Computed values

crystal, symmetry, method, result
Ti2V4H13 (titanium vanadium hydride), "Amm2, orthorhombic", r2SCAN meta-GGA, energy above competing phases 37 meV/atom; states at Fermi level 0.29 per eV per atom
BiYO2Se, "I4mm, tetragonal", r2SCAN meta-GGA, magnetic moment 0.0 μB per atom
Zr3CdC (zirconium cadmium carbide), "Cmcm, orthorhombic", "r2SCAN+rVV10, for the best-conducting or the mean polarisation", energy of the lowest plasmon for the best-conducting or the mean polarisation 16.31 eV
Na2FeO3 (sodium iron oxide), "C2/m, monoclinic", r2SCAN+U, density 3.84 g/cm³; energy above competing phases -1 meV/atom